Computed values

crystal; space group; case; method; surface energy [J/m2]
(221)-oriented Mn3 Si1 surface; Pm-3m; -; r2SCAN; 1.92
(10-10)-oriented Ca1 Pt1 Sn1 surface; P-62m; 19.1 Å film; PET-OMat-S (machine-learned potential); 0.84
(110)-oriented Al1 Ir1 Mn2 surface; F-43m; 6.2 Å film; r2SCAN+rVV10; 2.10
(10-10)-oriented F6 Sb1 Tl1 surface; R-3; -; r2SCAN+rVV10; 0.24